Formula & Symmetry & Theory & Result \\
\hline
LaSiP$_3$ & Pna2$_1$ & r²SCAN & cell volume V (40 atoms) 885.6 Å³ \\
Mg$_3$BeP$_2$O & P4/mmm & MACE-MPA-0 (machine-learned potential) & cell volume V 115.4 Å³; number of atoms in the cell 7 \\
NiAl$_2$ & Fm$\bar{3}$m & PBEsol & cell volume V 178.3 Å³; number of atoms in the cell 12 \\
orthorhombic K2PbPCl & Cmmm, orthorhombic & r²SCAN & cell volume V 333.8 Å³; number of atoms in the cell 10; volume per atom 33.38 Å³ \\
ScInS$_3$ & Cmc2$_1$ & r2SCAN+rVV10 & cell volume V 448.4 Å³; number of atoms in the cell 20 \\
CsCl-type potassium chloride & - & PET-OMAD-S (machine-learned potential) & cell volume V (2 atoms) 52.20 Å³; volume per atom 26.10 Å³ \\
Ti$_3$Co$_2$Cu$_3$ & P$\bar{6}$2m & EAM (force field) & cell volume V 115.5 Å³; number of atoms in the cell 8; volume per atom 14.44 Å³ \\
Al2SiTe & I-42d & HSEsol & cell volume V 414.4 Å³; number of atoms in the cell 16; volume per atom 25.90 Å³ \\